{"compound": "V3Se4S2", "space_group": "P-6m2", "method": "r²SCAN+rVV10", "electric field gradient (EFG) Vzz at sulfur nuclei [×10²¹ V/m²]": -5.18, "quadrupole asymmetry parameter for sulfur": 0.00, "abs(CQ) for S [MHz]": 8.69, "highest nuclear quadrupole resonance frequency of sulfur [MHz]": 4.34}
{"compound": "Zn2HgTe3", "space_group": "P1", "system": "+2.4% uniaxial strain along [001], other dimensions held", "method": "HSE06", "calculated VBM–CBM gap [eV]": 0.5}
{"compound": "Pb3SnTe4", "space_group": "C2/m", "system": "(001) in-plane biaxial strain of +1%", "method": "GGA-PBEsol", "elastic strain energy [meV/atom]": 1.753, "average in-plane stress (σxx + σyy)/2 (tensile > 0) [GPa]": 0.856}
{"compound": "Sr4IrBi", "space_group": "C2/c", "method": "r²SCAN", "on-site magnetic moment m_Ir [μ_B]": 0.06}
{"compound": "Gd2Tl", "space_group": "P63/mmc", "method": "r²SCAN", "log-log slope of magnetic moment versus volume": 0.07, "inverse volume compressibility [GPa]": 53.3}
{"compound": "Sc4SiSe2S", "space_group": "P2/m", "method": "r²SCAN", "450 nm reflectance [%]": 30, "550 nm reflectance [%]": 38, "633 nm reflectance [%]": 34, "650 nm reflectance [%]": 34}
{"compound": "Ba2Sr2Au", "space_group": "P4/mmm", "method": "r²SCAN", "G-modulus [GPa]": 8.8, "elastic modulus [GPa]": 22.6, "Poisson's ratio ν": 0.28, "calculated density [g/cm³]": 4.18, "inverse volume compressibility [GPa]": 17.2, "AU": 0.08}
{"compound": "ScOsGe", "space_group": "P-62m", "method": "PBEsol + spin-orbit coupling", "vF,rms [×10⁶ m/s]": 0.34, "ω_log [meV]": 17, "root-mean-square phonon energy ħω_2 weighted by electron–phonon coupling [meV]": 21, "λ⟨ω²⟩ [meV²]": 160, "phonon energy at which the cumulative electron-phonon coupling λ(ω) reaches half its total [meV]": 16, "highest phonon energy ħω_max [meV]": 42}
{"compound": "BeSiAsP", "space_group": "Cc", "system": "Al substitutional on Si", "method": "r²SCAN with HSE06 band edges", "(0/-) level relative to the valence band maximum [eV]": 0.05, "(0/-) level's depth below the conduction band minimum [eV]": 1.66}
{"compound": "Lu2Ti4O11", "space_group": "C2/c", "system": "Mg substitutional on Lu", "method": "HSE06", "(+/-) level relative to the valence band maximum [eV]": 1.10, "(+/-) level's depth below the conduction band minimum [eV]": 3.71}
{"compound": "CrSbSe", "space_group": "P21/c", "method": "r²SCAN", "calculated VBM–CBM gap [eV]": 0.3}
{"compound": "SnSi2N2", "space_group": "Cmc21", "system": "(401) slab", "method": "r²SCAN", "remark": "may be polar", "surface formation energy [J/m2]": 1.7}